DFT results

| Compound | Symmetry | Method | Result |
|---|---|---|---|
| ZnMg2CdTe4 | Pmm2, orthorhombic | HSE | cell volume V 262.7 Å³; number of formula units Z 1; volume per atom 32.84 Å³ |
| Ni2Zr6ON | C2/m, monoclinic | r2SCAN+rVV10 | volume of the conventional unit cell 319.3 Å³; number of formula units Z 2 |
| PtFe2 | Fd-3m, cubic | PET-OMat-S (machine-learned potential) | cell volume 310.7 Å³; number of atoms in the cell 24 |
| Al5Rh4Ti | P4/mmm, tetragonal | GGA-PBEsol | volume of the conventional unit cell (10 atoms) 136.9 Å³ |